First-principles data

Hg4MgTe5 (Imm2)
functional: LDA
cell volume V (20 atoms): 668.0 Å³

face-centered cubic palladium
functional: MACE-MPA-0 (machine-learned potential)
cell volume V: 62.08 Å³
number of atoms in the cell: 4

NbVO5 (Cc)
functional: r²SCAN
unit cell volume: 314.5 Å³
number of formula units Z: 4

monoclinic Cs2AcPu3O12 (C2/m, No. 12)
functional: r2SCAN+U
cell volume V: 639.7 Å³
number of formula units Z: 2

triclinic CsIO2F4 (P-1, No. 2)
functional: r2SCAN+rVV10
unit cell volume (8 atoms): 138.1 Å³

LiTiRhPb (F-43m)
functional: PBEsol
cell volume V: 251.8 Å³
number of formula units Z: 4

monoclinic CrSnO4F2 (C2/m, No. 12)
functional: r2SCAN+rVV10
volume of the unit cell (Z = 4): 432.6 Å³
volume per atom: 13.52 Å³

Rh2In2Sb (P-3m1)
functional: r²SCAN
unit-cell volume: 96.65 Å³
number of atoms in the cell: 5

tetragonal La2CuZn3Ge4 (P-4m2, No. 115)
functional: r²SCAN
unit-cell volume (Z = 1): 193.5 Å³

fluorite-type mercury(II) fluoride
functional: r2SCAN+D3(BJ)
cell volume V (12 atoms): 170.7 Å³

In2PAs (Pmn21)
functional: r²SCAN
unit cell volume: 216.6 Å³
number of formula units Z: 2

trigonal ordered Ta0.25Nb0.75N (P3m1, No. 156)
functional: LDA
cell volume V: 83.57 Å³
number of atoms in the cell: 8

Ba4GaSn3 (Pmm2)
functional: r2SCAN+rVV10
unit cell volume (8 atoms): 306.2 Å³

hexagonal BaTm2O4 (P-6, No. 174)
functional: r²SCAN
conventional cell volume (Z = 3): 314.2 Å³

rhombohedral Pd2Ni3 (R-3m, No. 166)
functional: PBEsol
unit cell volume (hexagonal axes): 184.2 Å³
number of atoms in the cell: 15

tetragonal caesium selenide (P42/mnm, No. 136)
functional: r²SCAN
unit-cell volume (6 atoms): 367.0 Å³
volume per atom: 61.17 Å³